Calculated properties

TiSn2O4 (P42/mbc), V on Ti's site | r2SCAN with HSE06 band edges | ZPL energy for electron capture by the 0 charge state 1.06 eV | relaxation energy for electron capture in charge state 0 0.65 eV | mean energy of the phonons coupled to electron capture by a center of charge 0 65 meV | Huang–Rhys factor (lower bound) for electron capture in the 0 charge state 10.0 | configuration-coordinate crossing-point barrier for electron capture by the 0 charge state 0.07 eV
Ca2Sb2O7 (Imma), O vacancy, site 8h at 0 0.09 0.27 | r2SCAN with HSE06 band edges (remark: further charges may be stable) | zero-phonon transition energy for hole capture by the q = 0 defect 2.35 eV | ⟨ħω⟩ (h⁺ capture, initial q = 0) 52 meV | ΔE_b (classical, nonradiative hole capture, q = 0) 0.22 eV
YF₃ (yttrium fluoride) (P6₃/m), Ti-for-Y substitution | r2SCAN with HSE06 band edges (remark: further charges may be stable) | ZPL energy for electron capture by the +1 charge state 5.61 eV | relaxation energy for electron capture in charge state +1 1.93 eV | mean energy of the phonons coupled to electron capture by a center of charge +1 51 meV | Huang–Rhys factor (lower bound) for electron capture in the +1 charge state 37.6 | configuration-coordinate crossing-point barrier for electron capture by the +1 charge state 1.75 eV | emission peak energy for radiative electron capture in charge state +1 3.68 eV
Al8SbAs7 (F-43m), O on Sb's site | HSE | zero-phonon transition energy for hole capture by the q = 0 defect 1.19 eV | relaxation energy E_rel (hole capture, initial charge 0) 0.47 eV | ⟨ħω⟩ (h⁺ capture, initial q = 0) 33 meV | HR factor S, lower limit (h⁺ capture, charge state 0) 14.6 | ΔE_b (classical, nonradiative hole capture, q = 0) 0.27 eV | vertical emission energy for radiative hole capture by the 0 state 0.72 eV